Computed values

monoclinic Cu$_{2}$SiTe$_{3}$ [Cc, monoclinic] by r2SCAN+rVV10 => cell volume (24 atoms) 614.4 Å³
tetragonal MgPtCu$_{2}$ [P4/mmm, tetragonal] by LDA => unit cell volume 51.65 Å³, number of formula units Z 1
VPtB [Cmcm] by r2SCAN => conventional cell volume (12 atoms) 134.3 Å³, volume per atom 11.19 Å³
NiAs-type BaO [P63/mmc] by SevenNet-l3i5 (machine-learned potential) => unit cell volume 86.09 Å³, number of formula units Z 2, volume per atom 21.52 Å³
rhombohedral LuTiN$_{2}$ [R-3m, rhombohedral] by PBEsol => unit-cell volume (hexagonal axes) 131.1 Å³, number of atoms in the cell 12
triclinic S$_{8}$O [P-1, triclinic] by rev-vdW-DF2 => unit-cell volume (18 atoms) 432.5 Å³
tetragonal ordered Cs$_{1.5}$Rb$_{0.5}$S [P-4m2, tetragonal] by r2SCAN => cell volume V (6 atoms) 263.0 Å³
rhombohedral CsLaSeTe [R3m, rhombohedral] by r2SCAN => unit cell volume (hexagonal axes) 480.2 Å³, number of atoms in the cell 12
tetragonal LaPd$_{4}$In$_{2}$ [I4/mmm, tetragonal] by PET-MAD-S 1.6 (machine-learned potential) => volume of the conventional unit cell (Z = 2) 269.0 Å³
monoclinic C$_{7}$H$_{13}$NO$_{4}$ [Pc, monoclinic] by r2SCAN+rVV10 => unit cell volume 391.5 Å³, number of atoms in the cell 50
half-Heusler NbCoSb by LDA => unit cell volume 201.0 Å³, number of formula units Z 4
Zr3TaGa2C2 [P-3m1] by PET-OMat-S (machine-learned potential) => unit cell volume 261.8 Å³, number of formula units Z 2
rhombohedral K$_{3}$TlF$_{4}$ [R3m, rhombohedral] by r2SCAN => unit cell volume (hexagonal axes, Z = 3) 472.8 Å³
rhombohedral Y$_{3}$Pd$_{2}$Al$_{7}$ [R-3m, rhombohedral] by r2SCAN => unit-cell volume (hexagonal axes) 677.2 Å³, number of atoms in the cell 36, volume per atom 18.81 Å³
rhombohedral LiZr$_{2}$(AsO$_{4}$)$_{3}$ [R-3c, rhombohedral] by r2SCAN+rVV10 => cell volume V (hexagonal axes, 108 atoms) 1605 Å³
Be2Au [Fd-3m] by HISS+SOC => unit cell volume (Z = 8) 259.4 Å³